Simulation summary

When ZnIr2Te4 (Fd-3m) (temperature: 600 K) is calculated with r2SCAN+rVV10, the phonon frequency at 50% of cumulative κ_lat (grain size 100 nm) is 48 cm^-1 and the phonon frequency at 90% of cumulative κ_lat (grain size 100 nm) is 128 cm^-1.
We ran r2SCAN+rVV10 on RbCuPaSe3 (Cmcm) and found that its conduction-band effective mass along a is 3.0 m₀, its m_e* along c is 11 m₀ and its b-axis electron effective mass is 14 m₀.
We ran r2SCAN+rVV10 on B2 VRu (Pm-3m) (+3% biaxial strain in the (110) plane, other dimensions held) and found that its DOS within ~0.2 eV of E_F is 1.701 states/eV per atom, its avg. Fermi velocity v_F is 2.862 10⁵ m/s, its energy relative to the unstrained structure is 40.75 meV per atom and its ⟨σ_∥⟩ (tension positive) is 15.74 GPa.
When Ca(VO)2(PO4)2 (Fdd2) (temperature: 600 K) is calculated with r2SCAN+U, the κ_L along a in a single 100 nm grain is 1.9 W/(m·K), the grain-interior phonon thermal conductivity parallel to b at 100 nm grain size is 1.7 W/(m·K) and the intragranular κ_lat along the c axis (grain size 100 nm) is 2.5 W/(m·K).
When Heusler FeCo2In (Fm-3m) is calculated with WC, the magnetic moment is 1.28 Bohr magnetons per atom.
We ran PET-OMat-S (machine-learned potential) on Y4ZnSi3 (P4/mmm) and found that its K_0 is 69 GPa.
When Y2NS (P63/mmc) is calculated with GGA-PBEsol, the lowest Γ-point phonon frequency excluding acoustic modes (imaginary reported as negative) is 91.28 cm^-1, the 300 K lattice-scattering resistivity in the basal plane is 18.97 μΩ-cm, the c-axis electron-phonon resistivity at 300 K is 118.5 μΩ-cm, the λ_e-ph is 0.365 and the electron mean free path at 300 K is 6.812 nm.
When lithium incorporated on the indium sublattice (Li(In)) in ZB InAs (in the growth regime where the defect forms most readily) is calculated with r2SCAN+rVV10 with HSE06 band edges (remark: further charges may be stable), the formation energy in the 0 charge state with the Fermi level at the valence band maximum is 2.02 eV, the formation energy in the -1 charge state with the Fermi level at the valence band maximum is 2.04 eV and the formation energy in the -2 charge state with the Fermi level at the valence band maximum is 2.13 eV.